Calculated properties

| Crystal | Space group | Functional | Result |
|---|---|---|---|
| tetragonal MgCdZn2O4 | No. 111 | PET-MAD-S 1.6+D3(BJ) (machine-learned potential) | cell volume V 101.3 Å³; number of atoms in the cell 8 |
| monoclinic Li2SO4·H2O | No. 4 | LAK | volume of the unit cell (Z = 2) 201.0 Å³; volume per atom 10.05 Å³ |
| tetragonal Cu5Pd | No. 123 | DFT (PBEsol) | unit cell volume 71.46 Å³; number of atoms in the cell 6; volume per atom 11.91 Å³ |
| monoclinic HfTi2Ni2Si3 | No. 6 | DFT (PBEsol) | cell volume V 113.1 Å³; number of formula units Z 1 |
| cubic TaPt6Zn | No. 225 | r2SCAN meta-GGA | unit cell volume 485.8 Å³; number of atoms in the cell 32 |
| tetragonal SrPt2SiAl | No. 119 | DFT (PBEsol) | unit cell volume (10 atoms) 189.6 Å³; volume per atom 18.96 Å³ |
| tetragonal Ta7Mo | No. 123 | EAM (force field) | volume of the conventional unit cell (8 atoms) 141.1 Å³ |
| La2Ru2GeSi | P4mm | r2SCAN meta-GGA | unit cell volume 131.4 Å³; number of atoms in the cell 6 |
| trigonal MgSn2S3 | No. 164 | TM | conventional cell volume 131.6 Å³; number of formula units Z 1 |
| triclinic Al4Te3SeAt4 | No. 1 | HSE06+D3 | conventional cell volume 462.9 Å³; number of formula units Z 1; volume per atom 38.58 Å³ |
| tetragonal TiTaPdAu | No. 99 | r2SCAN meta-GGA | volume of the conventional unit cell (4 atoms) 66.08 Å³; volume per atom 16.52 Å³ |
| cubic V2Cu3Ga8 | No. 220 | r2SCAN meta-GGA | unit cell volume 1601 Å³; number of formula units Z 8 |
| cristobalite-type BPO4 | I-4 | B3LYP | cell volume (12 atoms) 132.0 Å³ |
| tetragonal ZrTi3Se8 | No. 115 | DFT-LDA | cell volume V 261.0 Å³; number of atoms in the cell 12 |
| SnGeSi4N8 | Pm | GFN1-xTB (tight binding) | unit cell volume 165.0 Å³; number of formula units Z 1 |
| hexagonal KSnP | No. 194 | PET-OMAD-S (machine-learned potential) | unit cell volume (6 atoms) 183.3 Å³ |
| trigonal NaAl3Si2F18 | No. 164 | r2SCAN meta-GGA | unit cell volume 346.6 Å³; number of atoms in the cell 24; volume per atom 14.44 Å³ |
| rhombohedral SrNiSi2 | No. 160 | SevenNet-0 (machine-learned potential) | volume of the conventional unit cell (hexagonal axes) 232.1 Å³; number of formula units Z 3 |
| orthorhombic Zr2Al3Ge | No. 25 | DFT (PBEsol) | cell volume 106.3 Å³; number of formula units Z 1 |
| rhombohedral Ta2Nb3C5 | No. 166 | PET-MAD-S 1.6 (machine-learned potential) | unit cell volume (hexagonal axes) 337.6 Å³; number of formula units Z 3; volume per atom 11.25 Å³ |
| tetragonal SrZnSbF | No. 129 | r2SCAN+rVV10 | unit cell volume 171.5 Å³; number of atoms in the cell 8 |
| Mo3Co3Al2 | R32 | HSE06 hybrid DFT | volume of the unit cell (hexagonal axes, Z = 3) 312.6 Å³ |
| ScTeI7 | P-1 | r2SCAN+rVV10 | cell volume V (18 atoms) 720.0 Å³ |
| layered perovskite Sr2MoO4 | No. 139 | PET-OMat-S (machine-learned potential) | volume of the conventional unit cell (Z = 2) 208.9 Å³ |
| orthorhombic PtGeAs | No. 61 | r2SCAN+rVV10 | cell volume (Z = 8) 427.2 Å³ |
| MgSnO3 | R3c | HSE06 hybrid DFT | cell volume V (hexagonal axes) 332.1 Å³; number of atoms in the cell 30; volume per atom 11.07 Å³ |
| Ta2FeCo | Amm2 | r2SCAN meta-GGA | volume of the unit cell (8 atoms) 113.0 Å³ |
| tetragonal ZrAg2 | No. 139 | r2SCAN meta-GGA | unit cell volume 113.3 Å³; number of atoms in the cell 6 |
| hexagonal Ni3Pt | No. 194 | r2SCAN meta-GGA | volume of the conventional unit cell 95.54 Å³; number of atoms in the cell 8; volume per atom 11.94 Å³ |
| tetragonal ThI3Cl | No. 76 | r2SCAN+rVV10 | unit cell volume (20 atoms) 721.0 Å³; volume per atom 36.05 Å³ |
| trigonal Sr2SH2 | No. 164 | vdW-DF-cx | unit cell volume (5 atoms) 104.2 Å³; volume per atom 20.84 Å³ |
| rhombohedral Zr3TiF8 | No. 160 | r2SCAN+D3(BJ) | volume of the unit cell (hexagonal axes) 472.9 Å³; number of formula units Z 3 |